First-principles data

compound  space group  case  method  remark  result  observed
Ni5Cu  P-6m2  (0001) biaxial strain, ε = +1.5%  PBEsol+DMFT  -  electronic specific heat coefficient 136.26 mJ/(mol K²)  -
MoB2  Pmmn  -  r2SCAN meta-GGA  -  softest optical mode frequency at q = 0 (negative if unstable) 227.0 cm^-1; linear CTE α_avg (300 K) 4.241 ppm/°C; thermodynamic Grüneisen parameter γth at room temperature 1.318; Cp (300 K) 48.60 J/(mol K); entropy at 298.15 K 35.97 J/(mol K)  MoB2 (AlB2 type, P6/mmm): linear thermal expansion coefficient 7.7 10⁻⁶/K
SnPO3Cl3  P-1  -  r2SCAN+rVV10, harmonic, at constant volume  relaxed again to a c axis 7% shorter than its try's  constant-volume heat capacity at 298 K (r2SCAN, harmonic approximation) 152.0 J/(mol K)  -
Ni8Ge2Si  C2/m  -  r2SCAN meta-GGA  -  ΔE_hull 76 meV/atom; cohesive energy per atom 4.76 eV atom⁻¹; total DOS at the Fermi energy 0.66 per eV per atom; unrenormalized Sommerfeld coefficient γ0 17.1 mJ/(mol K²); crystal density 8.69 g/cc  -
Ca6Au3Zn  P21/m  -  r2SCAN meta-GGA  -  ΔE_hull 79 meV/atom; cohesive energy per atom 2.97 eV atom⁻¹; total DOS at the Fermi energy 0.62 per eV per atom; unrenormalized Sommerfeld coefficient γ0 14.7 mJ/(mol K²); crystal density 5.11 g/cc; ΔEf with SOC -0.553 eV atom⁻¹  -
CrIr3  Pm-3m  +1.5% shear strain between [110] and [001]  PBEsol+DMFT  -  electronic specific heat coefficient 16.240 mJ/(mol K²)  -
Sn2SiO4  P2/c  -  PET-MAD, harmonic, at constant volume, on a structure that the potential relaxed and DFT didn't  -  constant-volume heat capacity CV at 298 K (MLIP, harmonic approximation) 132.3 J/(mol K)  -
CmCuZnP2  P3m1  -  r2SCAN meta-GGA  -  ΔE_hull 0.0 meV/atom; cohesive energy per atom 4.03 eV atom⁻¹; total DOS at the Fermi energy 0.04 per eV per atom; unrenormalized Sommerfeld coefficient γ0 0.11 ×10⁻⁴ k_B/K per atom; crystal density 8.02 g/cc; total magnetic moment 7 μB per formula unit  -